DFT results

compound & symmetry & case & expt. & method & remark & result \\
\hline
Sr2ZnAsN & P21/m & - & - & r2SCAN meta-GGA & - & total (electronic + ionic) dielectric constant 17 \\
NbReSi & No. 46 & - & - & r2SCAN meta-GGA & - & imaginary part of the interband dielectric function at 0.5 eV 62; imaginary part of the interband dielectric function at 0.75 eV 42; imaginary part of the interband dielectric function at 1 eV 26; imaginary part of the interband dielectric function at 1.25 eV 24; imaginary part of the interband dielectric function at 1.5 eV 26; imaginary part of the interband dielectric function at 2 eV 30 \\
hcp terbium & - & - & - & r2SCAN meta-GGA & - & average Bader volume of Tb 32.7 Å3 \\
La₂Zn₃Ge₆ & No. 63 & - & - & r2SCAN meta-GGA & - & formation enthalpy -0.5 eV/atom \\
PdPtAuSn & No. 119 & - & - & r2SCAN meta-GGA & metallic, and in good metals electrons carry most of the heat & B/G ratio 11.7; longitudinal speed of sound 3.51 km/s; shear wave velocity 0.97 km/s; average sound velocity 1.11 km/s; characteristic Debye temperature Θ 129 K; amorphous limit of the lattice thermal conductivity 0.46 W/(m·K) \\
CsZnUTe₃ & No. 63 & - & - & r²SCAN+rVV10 & - & distance to the convex hull 0.0 meV per atom; cohesive energy 3.69 eV/atom; calculated density 6.10 g/cm³; heat of formation with spin-orbit effects included -1.002 eV/atom \\
GaS (gallium(II) sulfide) & No. 187 & selenium-for-sulfur substitution, 2i site at (2/3, 1/3, 0.15), under the growth conditions most favorable for the defect & - & r²SCAN+rVV10 with HSE06 band edges & - & defect formation energy of the 0 charge state for EF at the valence band edge 0.04 eV \\
Tl₂SnS₃ & No. 12 & using the r2SCAN-rVV10 relaxed structure & band gap 1.44 eV (monoclinic) & G₀W₀@r²SCAN & - & calculated smallest direct gap 1.89 eV \\
GeSe₂ (germanium diselenide) & No. 122 & under biaxial strain of +2.4% in the (001) plane & unstrained GeSe2 (amorphous): optical gap 2.1 eV (298 K) & DD-r²SCANH & - & calculated band-gap energy 3.0 eV \\
CrTh₃N₆ & No. 36 & - & - & r2SCAN meta-GGA & - & chromium electric field gradient (Vzz) -4.86 ×10²¹ V/m²; Cr quadrupolar asymmetry parameter ηQ 0.27; magnitude of the Cr quadrupole coupling constant 17.6 MHz; max. NQR freq. (Cr) 8.93 MHz \\
2D heterostructure PbFI/MoSTe & - & - & - & r²SCAN+rVV10 with HSE06 band edges & this method failed a lab check: barrier for holes & hole barrier from MoSTe into PbFI 2.183 eV \\
ML ZrS₂ contacted by Pt(100) & - & - & - & r²SCAN+rVV10 & the sheet didn't stay whole & unrelaxed separation energy per unit area 1.992 J/m^2; interfacial separation d_int 2.085 Å; work function Φ of the contact 5.799 eV; change in E_vac after adding the 2D layer -0.438 eV \\
Na2AgCdBr6 & P1 & - & - & r²SCAN+rVV10 shifted to the HSE06 gap & - & calculated absorption threshold measured from the band-gap energy 0.07 eV; photon energy at which the direct absorption coefficient reaches 10 μm⁻¹ 1.07 eV; α_dir(589 nm) 19 per μm; photovoltaic efficiency limit of a 0.5 μm film from direct optical transitions 28.6 % \\
Na8ZrP4 & Fd-3m & - & - & r2SCAN meta-GGA & - & distance to the convex hull 0.0 meV per atom; cohesive energy 2.80 eV/atom; calculated density 2.11 g/cm³ \\
Sc2CuGa3 & P3m1 & (11-20) surface, 4.2 Å film & - & HISS & doubtful: it includes the strain energy of another functional's geometry & surface energy 1.5 J/m^2 \\
NaSr₂AcSe₄ & No. 10 & - & - & DFT (PBEsol) & - & formation enthalpy -1.9 eV/atom \\
La₂ZnRuO₆ & No. 148 & - & - & r2SCAN meta-GGA & - & phonon cut-off frequency ν_max 688 cm⁻¹; average phonon frequency 289 cm⁻¹; Debye temperature from the mean phonon frequency 554 K; widest phononic band gap 15 cm⁻¹; vibrational energy at 0 K 53.8 meV per atom; cv at 298 K 0.382 J/(g K) \\
Ge₃SbSe₆ (001) & No. 11 & top layer Se, then Se and Ge & - & r²SCAN+rVV10 & - & E_vac − EF 5.0 eV \\
CoPt₄Cu₂ & No. 65 & - & - & r2SCAN meta-GGA & - & cobalt 3d occupation number per atom 7.6; EF-referenced center of mass of the occupied Co 3d partial DOS -2.77 eV; platinum 5d occupation number per atom 9.1; EF-referenced center of mass of the occupied Pt 5d partial DOS -3.25 eV; copper 3d occupation number per atom 9.7; EF-referenced center of mass of the occupied Cu 3d partial DOS -2.47 eV \\
Gd2S3-type Sc2O3 & Pnma & - & - & r2SCAN meta-GGA & - & hole effective mass along [100] 1.3 m_0; hole mass parallel to the c-axis 1.6 m_0; effective hole mass parallel to b 2.2 m_0 \\
MgH₂(110) (P4₂/mnm) on a Si(100) (Fd3̄m) substrate & - & - & - & r²SCAN+rVV10 & - & shortest interatomic distance across the interface 1.57 Å; potential step due to the interface dipole -1.14 eV \\
rock-salt CaO & Fm-3m & -3.6% biaxial strain in the (110) plane & unstrained CaO (phase not stated): electron mass 0.68 m_e (700 to 800 K, polaron, Hall mobility) & HSE06 hybrid DFT & - & conduction-band effective mass 0.53 m_0 \\
Sc₅RuAg₄ & No. 123 & - & - & r2SCAN meta-GGA & - & shear modulus G 38.4 GPa; Young's modulus E 102 GPa; negative ratio of transverse to axial strain 0.33; calculated density 6.57 g/cm³; bulk modulus 97.9 GPa; universal anisotropy factor AU 0.24 \\
ordered Ba₀.₅Sr₀.₅S₀.₂₅Se₀.₇₅ & No. 47 & - & - & PET-MAD-S 1.6 (machine-learned potential) & - & VRH shear modulus G 27.64 GPa; modulus of elasticity (Hill average) 68.28 GPa; maximum zone-centre phonon frequency ω_max of the modelled cell 216.6 cm⁻¹; mixing energy relative to Ba₄SSe₃ and Sr₄SSe₃ in the Pmmm structure 26.01 meV per atom; Hill-averaged Poisson ratio 0.235; vL (polycrystal) 4.199 km/s \\
Sr₂PtCu & No. 194 & under biaxial strain of +3% in the (0001) plane & - & DFT-LDA & - & calculated band-gap energy 0.0 eV \\
ZnAlON & Pca21 & - & - & r2SCAN meta-GGA & - & frequency of the strongest Raman-active phonon 667 cm⁻¹; percentage share of the strongest Raman line in the spectrum's area 11; Raman scattering efficiency of the most intense mode 12 ×10⁻⁹ per cm per sr; Raman efficiency (total) 110 ×10⁻⁹ per cm per sr; average high-frequency dielectric constant ε∞ 4.11 \\
SrSnWO6 & P-31c & - & - & r2SCAN meta-GGA & - & tungsten electric field gradient (Vzz) 4.03 ×10²¹ V/m²; W quadrupolar asymmetry parameter ηQ 0.00; oxygen electric field gradient (Vzz) 3.25 ×10²¹ V/m²; O quadrupolar asymmetry parameter ηQ 0.57; magnitude of the O quadrupole coupling constant 2.01 MHz; max. NQR freq. (O) 0.572 MHz \\
Y₆PtAs₂Se₃ & No. 12 & - & - & r2SCAN meta-GGA & - & N(EF) including spin-orbit coupling 0.52 per eV per atom \\
Ti₁₁Co₄Pt₉ & No. 10 & - & - & r2SCAN meta-GGA & - & net magnetization 0.1 Bohr magnetons per atom \\
Mg₃N₂ (magnesium nitride) & No. 167 & temperature: 300 K & - & r2SCAN meta-GGA & - & lattice component of thermal conductivity (κl) 16 W/(m·K); κL (isotopically pure) 17 W/(m·K); lattice contribution to the thermal conductivity with 100 nm grains 11 W/(m·K); lattice contribution to the thermal diffusivity 6.3 mm²/s; volumetric heat capacity at constant volume 2.59 MJ/(m³ K); specific-heat-weighted anharmonic phonon linewidth in percent of frequency 1.0 \\
melt-quenched amorphous AsSeS (atomic ratio As:Se:S = 27:43:30) & - & - & - & r²SCAN+rVV10 & a learned potential made the glass & mass density (ρ) 3.75 g/cm³ \\
MnPd₅Sb & No. 123 & - & - & r2SCAN meta-GGA & - & spectral extent of optical hyperbolicity 0.00 eV; ⟨ε2^inter⟩ (800–2500 nm) 28 \\